[DFT-HSE06] Bi6TeO12 (R-3), point defect Pb_Bi: transition level above valence band (+1/-1) = 1.05 eV, transition level below conduction band (+1/-1) = 2.47 eV
[DFT-r2SCAN] wurtzite ZnO, Ga_Zn–Ag_Zn center: transition level above valence band (+1/0) = 0.13 eV
[r2SCAN with HSE06 band edges] ZnCN2 (I-42d), Cu on Zn's site: transition level above valence band (+1/0) = 0.58 eV, transition level below conduction band (+1/0) = 4.32 eV, transition level above valence band (0/-1) = 2.21 eV, transition level below conduction band (0/-1) = 2.68 eV
[DFT-HSE06] HgCdTe2 (P-4m2), point defect Te_Cd (remark: further charges may be stable): transition level above valence band (+2/+1) = 0.22 eV, transition level below conduction band (+2/+1) = 0.50 eV, transition level above valence band (+1/0) = 0.32 eV, transition level below conduction band (+1/0) = 0.40 eV
[DFT-HSE06] CsErCdTe3 (Cmcm), point defect N_Te, Wyck. 8f, x/a = 0, y/b = 0.38, z/c = 0.54 (remark: 4f levels left out): transition level above valence band (+1/-1) = 0.40 eV, transition level below conduction band (+1/-1) = 1.79 eV
[DFT-HSE06] wurtzite CdSe (P63mc), La on Cd's site (remark: further charges may be stable): transition level above valence band (+1/0) = 1.57 eV, transition level below conduction band (+1/0) = 0.02 eV
[r2SCAN+rVV10 with HSE06 band edges] C17H16N2 (P-1), point defect O_N, Wyckoff site 2i, x = 0.17, y = 0.87, z = 0.19: transition level above valence band (+1/0) = 0.92 eV, transition level below conduction band (+1/0) = 2.66 eV, transition level above valence band (0/-1) = 3.33 eV, transition level below conduction band (0/-1) = 0.25 eV
[DFT-r2SCAN] wurtzite AlN, Y_Al–Li_Al center: transition level above valence band (-1/-2) = 1.48 eV